First-principles data

| Crystal | Symmetry | Functional | Result |
|---|---|---|---|
| ScMnRh2 | P4/mmm | r2SCAN | cell volume V (4 atoms) 60.68 Å³; volume per atom 15.17 Å³ |
| sodium aurate | Cmcm | r2SCAN | cell volume V (16 atoms) 234.7 Å³ |
| Ba2Sc2O5 | C2/m | MACE-MPA-0 (machine-learned potential) | cell volume V (Z = 2) 309.0 Å³ |
| NaSr3NbO6 | R-3c | r2SCAN | cell volume V (hexagonal axes) 959.0 Å³; number of atoms in the cell 66 |
| CaSi2 | Fm-3m | rVV10 | cell volume V (Z = 4) 297.9 Å³ |
| Sr6RhAu2N | P2_1/c | r2SCAN | cell volume V (Z = 2) 600.4 Å³ |
| Hf2ZrVSe8 | P-3m1 | rVV10 | cell volume V 295.4 Å³; number of atoms in the cell 12 |
| FePtNi | I4mm | PBEsol | cell volume V (6 atoms) 74.50 Å³ |
| TaNb3Ni8Cu4 | Fmm2 | PBEsol | cell volume V 782.1 Å³; number of atoms in the cell 64 |
| In4Sn4BiSb3 | P-43m | PET-OMat-S (machine-learned potential) | cell volume V 408.9 Å³; number of formula units Z 1 |
| In2AlN3 | R3 | PBEsol | cell volume V (hexagonal axes) 491.7 Å³; number of atoms in the cell 36 |
| cubic vanadium(IV) carbide | - | SevenNet-l3i5 (machine-learned potential) | cell volume V (Z = 4) 72.06 Å³ |
| Pb2SiO4 | Cc | PBE | cell volume V (Z = 4) 532.3 Å³ |
| MoReTe4 | C2/m | rev-vdW-DF2 | cell volume V (Z = 4) 610.5 Å³; volume per atom 25.44 Å³ |
| ordered Mg0.2Zn0.8Se | I-4 | PBEsol | cell volume V (20 atoms) 461.6 Å³ |
| ScGeSbTe4 | Cm | rev-vdW-DF2 | cell volume V (Z = 2) 419.3 Å³ |